DFT results

r2SCAN+rVV10 run on WSe2 (space group P63mc, no. 186), temperature: 600 K finished: median speed (heat carriers along the worst direction) = 1.1 km/s, median lifetime (heat carriers along the worst direction) = 49 ps
DFT (r2SCAN) run on CaScS2F (space group P4/nmm, no. 129), temperature: 300 K finished: median speed (heat carriers along the best direction) = 2.5 km/s, median lifetime (heat carriers along the best direction) = 3.8 ps
DFT (r2SCAN) run on CdGa4As4S (space group R3m), at 300 K finished: median speed (heat carriers along the worst direction) = 2.1 km/s, median lifetime (heat carriers along the worst direction) = 110 ps
DFT (r2SCAN) run on Ba2SrB6O12 (space group R-3c, no. 167), temperature: 300 K finished: median speed (heat carriers) = 2.6 km/s
r2SCAN+rVV10 run on ZrW2O8 (space group C2/m, no. 12), temperature: 300 K finished: median speed (heat carriers along the worst direction) = 1.3 km/s, median lifetime (heat carriers along the worst direction) = 9.5 ps
DFT (r2SCAN) run on RbBiO2 (space group C2/c), at 300 K finished: median speed (heat carriers along the best direction) = 1.6 km/s, median lifetime (heat carriers along the best direction) = 15 ps
r2SCAN+rVV10 run on In(TeO3)F (space group P21/c), at 300 K finished: median speed (heat carriers along the worst direction) = 1.4 km/s, median lifetime (heat carriers along the worst direction) = 21 ps
r2SCAN+U run on Ta3W(PO4)6 (space group R3, no. 146), temperature: 300 K finished: median speed (heat carriers) = 3.0 km/s
r2SCAN+rVV10 run on Mg2Ga2Se3S2 (space group P-3m1, no. 164), temperature: 300 K finished: median speed (heat carriers along the best direction) = 2.0 km/s, median lifetime (heat carriers along the best direction) = 21 ps
DFT (r2SCAN) run on B19 MoRh, temperature: 300 K finished: median speed (heat carriers along the best direction) = 1.9 km/s, median lifetime (heat carriers along the best direction) = 14 ps
r2SCAN+rVV10 run on 2H-WS2 (space group P63/mmc), at 600 K finished: median speed (heat carriers along the best direction) = 2.5 km/s, median lifetime (heat carriers along the best direction) = 30 ps
DFT (r2SCAN) run on PdCuAsO (space group P4/nmm), at 300 K finished: median speed (heat carriers along the best direction) = 2.4 km/s, median lifetime (heat carriers along the best direction) = 3.6 ps
r2SCAN+rVV10 run on Bi2SnTe4 (space group R-3m), at 300 K finished: median speed (heat carriers along the best direction) = 0.92 km/s, median lifetime (heat carriers along the best direction) = 10 ps
DFT (r2SCAN) run on Cs2LiAsO4 (space group Cmc21, no. 36), temperature: 300 K finished: median speed (heat carriers along the best direction) = 1.4 km/s, median lifetime (heat carriers along the best direction) = 5.5 ps
DFT (r2SCAN) run on La2TiO5 (space group Pnma, no. 62), temperature: 300 K finished: median speed (heat carriers along the best direction) = 2.3 km/s, median lifetime (heat carriers along the best direction) = 4.2 ps
DFT (r2SCAN) run on Ag3F8 (space group P21/c, no. 14), temperature: 300 K finished: median speed (heat carriers along the worst direction) = 0.95 km/s, median lifetime (heat carriers along the worst direction) = 4.5 ps